DFT results

| compound | space group | functional | result |
|---|---|---|---|
| Sr3Pd20Ge6 | Fm-3m | DFT-r2SCAN | unscreened free-electron (Drude) plasma energy 3.13 eV; energy of the lowest plasmon mode 23.04 eV; −ε1/ε2 at 633 nm 0.35; solar-weighted absorptance of an optically thick sample 44 %; luminous transmittance T_lum for a 10 nm thin film 34 %; average imaginary part of the interband relative permittivity (800–2500 nm) 31 |
| Ca2Ni2RhGe2 | #51 | DFT-r2SCAN | unscreened free-electron (Drude) plasma energy 2.44 eV; smallest principal Drude plasma energy ħω_p 1.33 eV; energy of the lowest plasmon mode 13.70 eV; −ε1/ε2 at 633 nm 0.27; solar-weighted absorptance of an optically thick sample 42 %; luminous transmittance T_lum for a 10 nm thin film 32 % |
| La2Co2Br | P-6m2 | DFT-r2SCAN | unscreened free-electron (Drude) plasma energy 1.99 eV; smallest principal Drude plasma energy ħω_p 0.95 eV; energy of the lowest plasmon mode 10.16 eV; solar-weighted absorptance of an optically thick sample 54 %; luminous transmittance T_lum for a 10 nm thin film 30 %; hyperbolic window width 0.00 eV |
| Ta3Nb2Pt | #123 | DFT-r2SCAN | unscreened free-electron (Drude) plasma energy 5.60 eV; smallest principal Drude plasma energy ħω_p 4.43 eV; energy of the lowest plasmon mode 21.87 eV; −ε1/ε2 at 633 nm 0.37; solar-weighted absorptance of an optically thick sample 33 %; luminous transmittance T_lum for a 10 nm thin film 21 % |
| RuRh2Au | #123 | DFT-r2SCAN | unscreened free-electron (Drude) plasma energy 6.60 eV; smallest principal Drude plasma energy ħω_p 5.73 eV; −ε1/ε2 at 633 nm 0.88; solar-weighted absorptance of an optically thick sample 21 %; luminous transmittance T_lum for a 10 nm thin film 11 %; hyperbolic window width 0.00 eV |
| Y2InGe2 | #65 | DFT-r2SCAN | unscreened free-electron (Drude) plasma energy 3.80 eV; smallest principal Drude plasma energy ħω_p 3.50 eV; energy of the lowest plasmon mode 13.84 eV; −ε1/ε2 at 633 nm 0.08; solar-weighted absorptance of an optically thick sample 41 %; luminous transmittance T_lum for a 10 nm thin film 21 % |
| TaVCo2 | #123 | DFT-r2SCAN | unscreened free-electron (Drude) plasma energy 3.58 eV; energy of the lowest plasmon mode 17.20 eV; solar-weighted absorptance of an optically thick sample 46 %; luminous transmittance T_lum for a 10 nm thin film 18 %; hyperbolic window width 0.00 eV; average imaginary part of the interband relative permittivity (800–2500 nm) 26 |
| Ba3Pd2Zn4 | #12 | DFT-r2SCAN | unscreened free-electron (Drude) plasma energy 3.18 eV; smallest principal Drude plasma energy ħω_p 2.33 eV; energy of the lowest plasmon mode 6.67 eV; −ε1/ε2 at 633 nm 0.51; solar-weighted absorptance of an optically thick sample 39 %; luminous transmittance T_lum for a 10 nm thin film 38 % |
| YPt2In3 | #191 | DFT-r2SCAN | unscreened free-electron (Drude) plasma energy 5.61 eV; smallest principal Drude plasma energy ħω_p 5.48 eV; energy of the lowest plasmon mode 12.14 eV; −ε1/ε2 at 633 nm 0.00; solar-weighted absorptance of an optically thick sample 40 %; luminous transmittance T_lum for a 10 nm thin film 32 % |
| RhAu7 | #225 | DFT-r2SCAN | unscreened free-electron (Drude) plasma energy 4.93 eV; energy of the lowest plasmon mode 21.10 eV; −ε1/ε2 at 633 nm 1.0; solar-weighted absorptance of an optically thick sample 30 %; luminous transmittance T_lum for a 10 nm thin film 28 %; average imaginary part of the interband relative permittivity (800–2500 nm) 52 |
| Sr2PtGa4Sn2 | #139 | DFT-r2SCAN | unscreened free-electron (Drude) plasma energy 4.21 eV; smallest principal Drude plasma energy ħω_p 4.15 eV; energy of the lowest plasmon mode 13.02 eV; −ε1/ε2 at 633 nm 0.14; solar-weighted absorptance of an optically thick sample 38 %; luminous transmittance T_lum for a 10 nm thin film 19 % |
| Ru9Al3B8 | P-62m | DFT-r2SCAN | unscreened free-electron (Drude) plasma energy 3.25 eV; smallest principal Drude plasma energy ħω_p 1.48 eV; solar-weighted absorptance of an optically thick sample 50 %; luminous transmittance T_lum for a 10 nm thin film 24 %; hyperbolic window width 0.56 eV; average imaginary part of the interband relative permittivity (800–2500 nm) 16 |
| TiNi5Al2 | #139 | DFT-r2SCAN | unscreened free-electron (Drude) plasma energy 3.30 eV; smallest principal Drude plasma energy ħω_p 2.89 eV; energy of the lowest plasmon mode 17.38 eV; −ε1/ε2 at 633 nm 0.12; solar-weighted absorptance of an optically thick sample 39 %; luminous transmittance T_lum for a 10 nm thin film 17 % |
| CuZn2 | #62 | DFT-r2SCAN | unscreened free-electron (Drude) plasma energy 9.16 eV; smallest principal Drude plasma energy ħω_p 9.08 eV; energy of the lowest plasmon mode 12.16 eV; −ε1/ε2 at 633 nm 1.2; solar-weighted absorptance of an optically thick sample 22 %; luminous transmittance T_lum for a 10 nm thin film 40 % |
| Zr4PN2 | #63 | DFT-r2SCAN | unscreened free-electron (Drude) plasma energy 3.22 eV; smallest principal Drude plasma energy ħω_p 2.64 eV; energy of the lowest plasmon mode 17.47 eV; −ε1/ε2 at 633 nm 0.02; solar-weighted absorptance of an optically thick sample 42 %; luminous transmittance T_lum for a 10 nm thin film 22 % |
| La3Ir2Ge7 | #65 | DFT-r2SCAN | unscreened free-electron (Drude) plasma energy 3.52 eV; smallest principal Drude plasma energy ħω_p 2.27 eV; energy of the lowest plasmon mode 15.40 eV; solar-weighted absorptance of an optically thick sample 44 %; luminous transmittance T_lum for a 10 nm thin film 20 %; hyperbolic window width 0.00 eV |
| Mg3Ga12Al | P4/mmm | DFT-r2SCAN | unscreened free-electron (Drude) plasma energy 8.95 eV; smallest principal Drude plasma energy ħω_p 8.16 eV; energy of the lowest plasmon mode 13.80 eV; −ε1/ε2 at 633 nm 2.4; solar-weighted absorptance of an optically thick sample 10 %; luminous transmittance T_lum for a 10 nm thin film 10 % |
| FePt4Ag | #123 | DFT-r2SCAN | unscreened free-electron (Drude) plasma energy 6.88 eV; smallest principal Drude plasma energy ħω_p 4.25 eV; −ε1/ε2 at 633 nm 0.58; solar-weighted absorptance of an optically thick sample 28 %; luminous transmittance T_lum for a 10 nm thin film 18 %; hyperbolic window width 0.00 eV |
| Hf6PdCu | #139 | DFT-r2SCAN | unscreened free-electron (Drude) plasma energy 3.10 eV; smallest principal Drude plasma energy ħω_p 2.88 eV; energy of the lowest plasmon mode 15.64 eV; −ε1/ε2 at 633 nm 0.26; solar-weighted absorptance of an optically thick sample 38 %; luminous transmittance T_lum for a 10 nm thin film 21 % |
| YbNiC2 | #38 | DFT-r2SCAN | unscreened free-electron (Drude) plasma energy 2.42 eV; smallest principal Drude plasma energy ħω_p 1.04 eV; energy of the lowest plasmon mode 17.06 eV; solar-weighted absorptance of an optically thick sample 60 %; luminous transmittance T_lum for a 10 nm thin film 38 %; hyperbolic window width 0.49 eV |
| Sr3Ga2Si2 | #71 | DFT-r2SCAN | unscreened free-electron (Drude) plasma energy 2.48 eV; smallest principal Drude plasma energy ħω_p 1.01 eV; energy of the lowest plasmon mode 0.75 eV; onset of interband transitions 0.44 eV; width of the transparency window above the plasmon 0.00 eV; solar-weighted absorptance of an optically thick sample 59 % |
| La2B3C2 | #10 | DFT-r2SCAN | unscreened free-electron (Drude) plasma energy 3.69 eV; smallest principal Drude plasma energy ħω_p 2.65 eV; energy of the lowest plasmon mode 10.32 eV; solar-weighted absorptance of an optically thick sample 52 %; luminous transmittance T_lum for a 10 nm thin film 35 %; hyperbolic window width 0.00 eV |
| Sc4Rh2CuGa | #166 | DFT-r2SCAN | unscreened free-electron (Drude) plasma energy 4.41 eV; energy of the lowest plasmon mode 13.32 eV; −ε1/ε2 at 633 nm 0.18; solar-weighted absorptance of an optically thick sample 42 %; luminous transmittance T_lum for a 10 nm thin film 51 %; hyperbolic window width 0.00 eV |
| La4ThP5 | #87 | r2SCAN+rVV10 | unscreened free-electron (Drude) plasma energy 3.02 eV; energy of the lowest plasmon mode 0.94 eV; width of the transparency window above the plasmon 0.39 eV; solar-weighted absorptance of an optically thick sample 66 %; luminous transmittance T_lum for a 10 nm thin film 46 %; hyperbolic window width 0.00 eV |
| BaRh2Ga | R-3m | DFT-r2SCAN | unscreened free-electron (Drude) plasma energy 3.82 eV; smallest principal Drude plasma energy ħω_p 1.69 eV; energy of the lowest plasmon mode 10.17 eV; solar-weighted absorptance of an optically thick sample 48 %; luminous transmittance T_lum for a 10 nm thin film 34 %; hyperbolic window width 0.16 eV |
| ThCd2Pb | #123 | DFT-r2SCAN | unscreened free-electron (Drude) plasma energy 5.15 eV; smallest principal Drude plasma energy ħω_p 5.09 eV; energy of the lowest plasmon mode 11.72 eV; −ε1/ε2 at 633 nm 0.74; solar-weighted absorptance of an optically thick sample 33 %; luminous transmittance T_lum for a 10 nm thin film 31 % |
| Ca4Pt | #221 | DFT-r2SCAN | unscreened free-electron (Drude) plasma energy 3.31 eV; energy of the lowest plasmon mode 7.01 eV; −ε1/ε2 at 633 nm 1.4; solar-weighted absorptance of an optically thick sample 34 %; luminous transmittance T_lum for a 10 nm thin film 58 %; average imaginary part of the interband relative permittivity (800–2500 nm) 33 |
| Mg8PdIn2 | #71 | DFT-r2SCAN | unscreened free-electron (Drude) plasma energy 5.54 eV; smallest principal Drude plasma energy ħω_p 5.32 eV; energy of the lowest plasmon mode 11.37 eV; −ε1/ε2 at 633 nm 0.68; solar-weighted absorptance of an optically thick sample 27 %; luminous transmittance T_lum for a 10 nm thin film 14 % |
| HfTa3B4 | Pmm2 | DFT-r2SCAN | unscreened free-electron (Drude) plasma energy 4.05 eV; smallest principal Drude plasma energy ħω_p 3.18 eV; energy of the lowest plasmon mode 22.45 eV; solar-weighted absorptance of an optically thick sample 46 %; luminous transmittance T_lum for a 10 nm thin film 26 %; hyperbolic window width 0.00 eV |
| YbAu3Ga7 | R-3c | DFT-r2SCAN | unscreened free-electron (Drude) plasma energy 3.71 eV; smallest principal Drude plasma energy ħω_p 3.01 eV; energy of the lowest plasmon mode 14.40 eV; −ε1/ε2 at 633 nm 0.26; solar-weighted absorptance of an optically thick sample 33 %; luminous transmittance T_lum for a 10 nm thin film 13 % |
| Ti2Ni2Cu3 | #12 | DFT-r2SCAN | unscreened free-electron (Drude) plasma energy 3.49 eV; smallest principal Drude plasma energy ħω_p 2.22 eV; energy of the lowest plasmon mode 13.10 eV; solar-weighted absorptance of an optically thick sample 46 %; luminous transmittance T_lum for a 10 nm thin film 16 %; hyperbolic window width 0.00 eV |
| SrNiGe2Si | I4mm | DFT-r2SCAN | unscreened free-electron (Drude) plasma energy 5.03 eV; smallest principal Drude plasma energy ħω_p 4.29 eV; energy of the lowest plasmon mode 15.01 eV; solar-weighted absorptance of an optically thick sample 41 %; luminous transmittance T_lum for a 10 nm thin film 25 %; hyperbolic window width 0.00 eV |